{"formula": "ZrAu2", "sg": "I4/mmm", "xc": "PET-OMAD-S (machine-learned potential)", "unit cell volume [Å³]": 109.3, "number of formula units Z": 2}